{"compound": "PtNb2Te6", "space_group": "C2/m, #12", "method": "r2SCAN+rVV10", "number of electrons in occupied 5p states per Te atom": 4.1, "occupied Te 5p band center relative to the Fermi level [eV]": -3.11}
{"compound": "Pd8SbP2", "space_group": "C2/m, #12", "method": "r²SCAN", "number of electrons in occupied 3p states per P atom": 3.4, "occupied P 3p band center relative to the Fermi level [eV]": -5.41}
{"compound": "FrCoAmSe3", "space_group": "Cmcm", "method": "r2SCAN+rVV10", "number of electrons in occupied 3d states per Co atom": 7.5, "occupied Co 3d band center relative to the Fermi level [eV]": -2.72, "number of electrons in occupied 6d states per Am atom": 2.1, "number of electrons in occupied 5f states per Am atom": 6.4, "occupied Am 5f band center relative to the Fermi level [eV]": -0.81, "number of electrons in occupied 4p states per Se atom": 4.7}
{"compound": "TaNi15Cu4", "space_group": "P4/mmm", "method": "r²SCAN", "number of electrons in occupied 5d states per Ta atom": 4.1, "occupied Ta 5d band center relative to the Fermi level [eV]": -3.65, "number of electrons in occupied 3d states per Ni atom": 8.8, "occupied Ni 3d band center relative to the Fermi level [eV]": -2.01, "number of electrons in occupied 3d states per Cu atom": 9.7, "occupied Cu 3d band center relative to the Fermi level [eV]": -3.02}
{"compound": "CdInSbSe", "space_group": "R3m", "method": "r2SCAN+rVV10", "number of electrons in occupied 4d states per Cd atom": 10, "DOS-weighted average of E − E_VBM over occupied Cd 4d states [eV]": -8.85, "number of electrons in occupied 5s states per In atom": 1.1, "DOS-weighted average of E − E_VBM over occupied In 5s states [eV]": -6.09, "number of electrons in occupied 5p states per In atom": 1.8, "number of electrons in occupied 5s states per Sb atom": 1.5}
{"compound": "InAg2", "space_group": "Cmcm, #63", "method": "r²SCAN", "number of electrons in occupied 4d states per Ag atom": 9.8, "occupied Ag 4d band center relative to the Fermi level [eV]": -5.10, "number of electrons in occupied 5s states per In atom": 1.3, "occupied In 5s band center relative to the Fermi level [eV]": -5.82, "number of electrons in occupied 5p states per In atom": 2.5, "occupied In 5p band center relative to the Fermi level [eV]": -3.38}
{"compound": "CrCeOS2", "space_group": "C2/m, #12", "method": "r²SCAN", "number of electrons in occupied 5d states per Ce atom": 1.3, "occupied Ce 5d band center relative to the Fermi level [eV]": -4.63, "number of electrons in occupied 4f states per Ce atom": 1.2, "occupied Ce 4f band center relative to the Fermi level [eV]": -0.60, "number of electrons in occupied 3d states per Cr atom": 4.4, "occupied Cr 3d band center relative to the Fermi level [eV]": -3.08}
{"compound": "NaSr3Br7", "space_group": "Cmcm", "method": "r2SCAN+rVV10", "number of electrons in occupied 4p states per Br atom": 5.8, "DOS-weighted average of E − E_VBM over occupied Br 4p states [eV]": -1.52}